First-principles data

Task: estimate the DFT (r2SCAN) result for MgIr2Si2 in I4/mmm.
Answer: formation energy from the elements -0.70 eV per atom

Q: What does DFT (PBEsol) give for La4Cu4S7O in R3m?
A: The formation energy from the elements is -1.41 eV per atom.

Task: estimate the r2SCAN+D3(BJ) result for Ba2As2O7 in Imma (remark: doubtful: it includes the strain energy of another functional's geometry).
Answer: formation energy from the elements -1.97 eV per atom

Q: What does r2SCAN+rVV10 give for Rb3Ho2BiS6 in C2/m?
A: The formation energy from the elements is -1.77 eV per atom.